First-principles data

crystal; symmetry; system; theory; E_bind (single Ne interstitial) [eV]; ΔV on adding one Ne atom [Å^3]; net cell magnetic moment change ΔM for one added Ne atom [μB]
orthorhombic Hf5Ge4; #62; interstitial Ne; DFT (r2SCAN); -4.55; 15.8; 0.00